Calculated properties

PET-MAD-S 1.6+D3(BJ) (machine-learned potential) predicts that YInN₂ [P3̄m1, #164] has a conventional cell volume of 161.3 Å³, a number of formula units Z of 3 and a volume per atom of 13.44 Å³.
MS0 predicts that AgGaTe2 [I-42d] has a conventional cell volume of 480.4 Å³ and a number of formula units Z of 4.